Calculated properties

Ba2FeMoSe6 in I4/m; DFT (PBEsol) (remark: doubtful); volume of the conventional unit cell (Z = 2): 491.2 Å³
Au6AsPO8 in P23; SevenNet-0 (machine-learned potential); volume of the conventional unit cell (Z = 1): 243.3 Å³
Pt4Ga3 in P4/mmm; DFT (r2SCAN); volume of the conventional unit cell (7 atoms): 108.9 Å³
BaAg2Te2 in I4/mmm; HSEsol; volume of the conventional unit cell: 282.3 Å³; number of formula units Z: 2
AlGa3AsSb3 in Pmm2; hybrid DFT (HSE06); volume of the conventional unit cell (8 atoms): 219.0 Å³
monoclinic KO3Cl in P2_1/m; vdW-DF2; volume of the conventional unit cell: 175.9 Å³; number of formula units Z: 2
Hf2TeSe5 in Pm; HSE06+D3(BJ); volume of the conventional unit cell: 187.1 Å³; number of formula units Z: 1; volume per atom: 23.38 Å³
CsTa3O6(SeO3)2 in P-3m1; DFT-LDA; volume of the conventional unit cell: 269.1 Å³; number of atoms in the cell: 18